[r2SCAN] YPd4CuZn2 in R-3m: states at the Fermi level per eV per atom of its element (Y 4d) = 0.72, states at the Fermi level per eV per atom of its element (Pd 4d) = 0.20, states at the Fermi level per eV per atom of its element (Cu 3d) = 0.11, states at the Fermi level per eV per atom of its element (Zn 3d) = 0.009
[r2SCAN] Zr₃Mn₈Si in Cm: states at the Fermi level per eV per atom of its element (Zr 4d) = 0.54, states at the Fermi level per eV per atom of its element (Mn 3d) = 0.44, states at the Fermi level per eV per atom of its element (Si 3p) = 0.13
[r2SCAN] Y₆AlS₄ in Cmcm: states at the Fermi level per eV per atom of its element (Y 4d) = 0.73, states at the Fermi level per eV per atom of its element (Al 3p) = 0.22, states at the Fermi level per eV per atom of its element (S 3p) = 0.053
[r2SCAN] Ti₂NiZn in P4mm: states at the Fermi level per eV per atom of its element (Ti 3d) = 0.69, states at the Fermi level per eV per atom of its element (Ni 3d) = 0.38, states at the Fermi level per eV per atom of its element (Zn 3d) = 0.007
[r2SCAN] Pd₂RuSe₂ in Ibam: states at the Fermi level per eV per atom of its element (Pd 4d) = 0.25, states at the Fermi level per eV per atom of its element (Ru 4d) = 0.73, states at the Fermi level per eV per atom of its element (Se 4p) = 0.18
[r2SCAN] Pt₂Cu₅Au₂ in C2/m: states at the Fermi level per eV per atom of its element (Pt 5d) = 0.40, states at the Fermi level per eV per atom of its element (Cu 3d) = 0.15, states at the Fermi level per eV per atom of its element (Au 5d) = 0.12
[r2SCAN+rVV10] Ni₅PtTe₁₂ in C2/m: states at the Fermi level per eV per atom of its element (Ni 3d) = 0.48, states at the Fermi level per eV per atom of its element (Pt 5d) = 0.16, states at the Fermi level per eV per atom of its element (Te 5s) = 0.019, states at the Fermi level per eV per atom of its element (Te 5p) = 0.43
[r2SCAN] ordered Ti₇Ta₀.₅Nb₀.₅ in Amm2: states at the Fermi level per eV per atom of its element (Ti 3d) = 0.84, states at the Fermi level per eV per atom of its element (Ta 5d) = 0.57, states at the Fermi level per eV per atom of its element (Nb 4d) = 0.64
[r2SCAN] La₄Ni₃Au in Pmm2: states at the Fermi level per eV per atom of its element (La 5d) = 0.93, states at the Fermi level per eV per atom of its element (La 4f) = 0.094, states at the Fermi level per eV per atom of its element (Ni 3d) = 0.30, states at the Fermi level per eV per atom of its element (Au 5d) = 0.063
[r2SCAN] CaY3Mn4Si4 in P4mm: states at the Fermi level per eV per atom of its element (Ca 3d) = 0.36, states at the Fermi level per eV per atom of its element (Y 4d) = 0.76, states at the Fermi level per eV per atom of its element (Mn 3d) = 0.57, states at the Fermi level per eV per atom of its element (Si 3p) = 0.13
[r2SCAN] ScZr₂SnC in P4/mmm: states at the Fermi level per eV per atom of its element (Sc 3d) = 0.65, states at the Fermi level per eV per atom of its element (Zr 4d) = 1.00, states at the Fermi level per eV per atom of its element (Sn 5s) = 0.028, states at the Fermi level per eV per atom of its element (Sn 5p) = 0.13, states at the Fermi level per eV per atom of its element (C 2p) = 0.087
[r2SCAN] NbCo₄Ir in F4̄3m: states at the Fermi level per eV per atom of its element (Nb 4d) = 0.59, states at the Fermi level per eV per atom of its element (Co 3d) = 0.89, states at the Fermi level per eV per atom of its element (Ir 5d) = 0.37
[r2SCAN] MgIr₂Sn in P4/mmm: states at the Fermi level per eV per atom of its element (Ir 5d) = 0.78, states at the Fermi level per eV per atom of its element (Sn 5s) = 0.036, states at the Fermi level per eV per atom of its element (Sn 5p) = 0.16
[r2SCAN] Co₁₃Rh₃ in P6̄m2: states at the Fermi level per eV per atom of its element (Co 3d) = 0.65, states at the Fermi level per eV per atom of its element (Rh 4d) = 0.40
[r2SCAN] Ca₂PdPt₃Zn₄ in P4̄m2: states at the Fermi level per eV per atom of its element (Ca 3d) = 0.26, states at the Fermi level per eV per atom of its element (Pd 4d) = 0.13, states at the Fermi level per eV per atom of its element (Pt 5d) = 0.15, states at the Fermi level per eV per atom of its element (Zn 3d) = 0.009
[r2SCAN] ScMgPdZn in F4̄3m: states at the Fermi level per eV per atom of its element (Sc 3d) = 1.08, states at the Fermi level per eV per atom of its element (Pd 4d) = 0.17, states at the Fermi level per eV per atom of its element (Zn 3d) = 0.011
[r2SCAN] Mn₂Co₂Ni₂InAl in P4̄m2: states at the Fermi level per eV per atom of its element (Mn 3d) = 0.28, states at the Fermi level per eV per atom of its element (Co 3d) = 0.24, states at the Fermi level per eV per atom of its element (Ni 3d) = 0.16, states at the Fermi level per eV per atom of its element (In 5s) = 0.030, states at the Fermi level per eV per atom of its element (In 5p) = 0.22, states at the Fermi level per eV per atom of its element (Al 3p) = 0.20
[r2SCAN+rVV10] AgCuPSe₄ in I4̄: states at the Fermi level per eV per atom of its element (Ag 4d) = 0.54, states at the Fermi level per eV per atom of its element (Cu 3d) = 1.08, states at the Fermi level per eV per atom of its element (P 3p) = 0.033, states at the Fermi level per eV per atom of its element (Se 4p) = 1.07
[r2SCAN] Nb₅Ru₆Ge in Immm: states at the Fermi level per eV per atom of its element (Nb 4d) = 0.83, states at the Fermi level per eV per atom of its element (Ru 4d) = 0.62, states at the Fermi level per eV per atom of its element (Ge 4s) = 0.075, states at the Fermi level per eV per atom of its element (Ge 4p) = 0.29
[r2SCAN] Sc₃Mg₃Pd₂Pt in P6̄2m: states at the Fermi level per eV per atom of its element (Sc 3d) = 1.17, states at the Fermi level per eV per atom of its element (Pd 4d) = 0.11, states at the Fermi level per eV per atom of its element (Pt 5d) = 0.12
[r2SCAN+U] CsCuRu₂O₈ in R3̄: states at the Fermi level per eV per atom of its element (Cu 3d) = 0.17, states at the Fermi level per eV per atom of its element (Ru 4d) = 0.71, states at the Fermi level per eV per atom of its element (O 2p) = 0.29
[r2SCAN] Cu₃Pd₃Se₈ in R3̄m: states at the Fermi level per eV per atom of its element (Cu 3d) = 0.46, states at the Fermi level per eV per atom of its element (Pd 4d) = 0.44, states at the Fermi level per eV per atom of its element (Se 4p) = 0.64
[r2SCAN] CaSc₅Pt₆ in Cmmm: states at the Fermi level per eV per atom of its element (Ca 3d) = 0.23, states at the Fermi level per eV per atom of its element (Sc 3d) = 0.53, states at the Fermi level per eV per atom of its element (Pt 5d) = 0.21
[r2SCAN] NbIrP in Pnma: states at the Fermi level per eV per atom of its element (Nb 4d) = 0.61, states at the Fermi level per eV per atom of its element (Ir 5d) = 0.21, states at the Fermi level per eV per atom of its element (P 3p) = 0.060